Simulation summary

Mg4PdPt2Au (R-3m, #166) was studied in r2SCAN meta-GGA, where its spectral reflectance R(λ) at 450 nm equals 66 %, its spectral reflectance R(λ) at 550 nm equals 66 %, its spectral reflectance R(λ) at 633 nm equals 69 % and its spectral reflectance R(λ) at 650 nm equals 71 %.
calcium scandium oxide (Pnma, #62) was studied in TASK, where its calculated Eg^dir − Eg (TASK) equals 0.00 eV.
Within r²SCAN+SOC, Mg2Ga2SeS4 (P-3m1) is found to have a valence-band spin splitting Δv of 0.00 meV, a valence-band spin-splitting constant of 0.00 eV Å, a CB spin splitting of 0.00 meV and a coefficient α of the linear-in-k spin splitting in the conduction band of 0.00 eV Å.
Ti4O5 (I4/m, #87) was studied in r2SCAN meta-GGA, where its mean atomic volume equals 10.0 Å3/atom.
La3ScGa2 (Ibam, #72) was studied in r2SCAN meta-GGA, where its plasma energy ħω_p equals 2.18 eV, its root-mean-square Fermi velocity equals 2.96 ×10⁵ m/s, its ρλ equals 33.7 ×10⁻¹⁶ Ω m², its plasma frequency along the direction where it is lowest equals 1.93 eV, its largest principal value of ωp equals 2.45 eV and its best-axis ρλ equals 27.8 ×10⁻¹⁶ Ω m².
Within r2SCAN meta-GGA, ScH3 (Fm-3m) is found to have an unscreened plasma energy of the conduction electrons of 2.59 eV, a lowest plasmon energy ħω_pl of 9.11 eV, a plasmonic quality factor −ε1/ε2 at 633 nm of 0.06, a solar absorptance at zero transmittance of 44 %, a visible transmittance T_vis at a film thickness of 10 nm of 29 % and an absorptive part ε2 of the interband dielectric function averaged from 800 to 2500 nm of 37.
Na2Al2Po3Te (Fmm2, #42) was studied in GGA-PBEsol, where its enthalpy of formation equals -0.49 eV atom⁻¹.
Within PET-OMat-S (machine-learned potential), Rb4GaI5 (I4, #79) is found to have a mean atomic volume of 50.0 Å3/atom.
Within r²SCAN+rVV10, KErS2(10-14) covered by KF(100) is found to have a separation work of 0.44 J m-2, a minimum distance across the interface d_min of 2.22 Å and an interface dipole barrier of -2.12 eV.
Cu2ZnGeSe2S2 (Fmm2, #42) was studied in r2SCAN meta-GGA, where its conduction-band effective mass equals 0.13 m₀.
WSiO5 (C2/c, #15) was studied in r2SCAN meta-GGA, where its VB1–VB2 splitting equals 0.18 eV.
Within r2SCAN meta-GGA, La2CuZnO6 (R-3) is found to have a small-sphere absorption in water over the 400–700 nm range of 31 μm²/μm³ and a small-sphere absorption in water over the 700–1350 nm range of 7.5 μm²/μm³.
Within r2SCAN meta-GGA, TaV5C6 (C2/m, #12) is found to have a single-crystal elastic constant C46 of 19.5 GPa.
Within r²SCAN+SOC, holes in Cu2InGaTe4 (I-4) (remark: The undoped crystal's own electrons and holes change the coefficient by 10 μV/K or more up to 10¹⁸ per cm³ at 600 K and up to 10¹⁹ at 900 K, and the second set's often at heavier doping and lower temperature too. Those values, of which some even have their sign reversed, hang on the gap, and on giving electrons and holes the same relaxation time. r2SCAN usually makes a gap too narrow. HSE06 gives these bands a gap of 1.00 eV) is found to have a maximum power factor divided by relaxation time at 300 K of 5.1 ×10¹⁰ W/(m K² s), a maximum power factor divided by relaxation time at 600 K of 18 ×10¹⁰ W/(m K² s) and a maximum power factor divided by relaxation time at 900 K of 37 ×10¹⁰ W/(m K² s).
Within r2SCAN meta-GGA, La7Ni2Ag (P4/mbm) is found to have a La 5d electron count per atom (filled states) of 2.3, a centroid of the occupied La 5d PDOS (EF = 0) of -1.26 eV, a La 4f electron count per atom (filled states) of 0.1, a centroid of the occupied La 4f PDOS (EF = 0) of -1.11 eV, a Ni 3d electron count per atom (filled states) of 8.8 and a centroid of the occupied Ni 3d PDOS (EF = 0) of -2.01 eV.
Within PET-OMAD-S (machine-learned potential), ScTiN (P3m1, #156) is found to have a mean atomic volume of 13.7 Å3/atom.